Simulation summary

r²SCAN run on Ca2In2Mg3 [P-1] finished: volume of the unit cell = 189.9 Å³, number of formula units Z = 1
r²SCAN run on Ga3Mg3Ni2Pd [P-6] finished: volume of the unit cell (Z = 1) = 134.4 Å³, volume per atom = 14.94 Å³
r2SCAN+rVV10 run on CdGa3LiSb4 [I222] finished: volume of the unit cell (18 atoms) = 488.5 Å³, volume per atom = 27.14 Å³
GGA-PBE run on Cu3Ni3Sn2 [Pm] finished: volume of the unit cell (8 atoms) = 109.7 Å³, volume per atom = 13.71 Å³
HSE run on Co4CuTa [F-43m] finished: volume of the unit cell = 303.4 Å³, number of atoms in the cell = 24
r2SCAN+rVV10 run on K2MgP2Yb [P-4m2] finished: volume of the unit cell (Z = 1) = 162.8 Å³
HSE run on Ba2CaSb2Sc [P-4m2] finished: volume of the unit cell = 211.2 Å³, number of formula units Z = 1
PET-OMAD-S (machine-learned potential) run on AlRhZr [P-62m] finished: volume of the unit cell (Z = 3) = 151.2 Å³
MACE-MPA-0 (machine-learned potential) run on Fe3Pd5 [Pm] finished: volume of the unit cell (8 atoms) = 115.7 Å³
GGA-PBEsol run on As4CdIn2Sn [I-42m] finished: volume of the unit cell (16 atoms) = 449.1 Å³, volume per atom = 28.07 Å³
r2SCAN+rVV10 run on CePuH2I4 [P-6m2] finished: volume of the unit cell (8 atoms) = 227.1 Å³
r²SCAN run on Al2BeGeN4 [Pmn21] finished: volume of the unit cell (Z = 2) = 157.4 Å³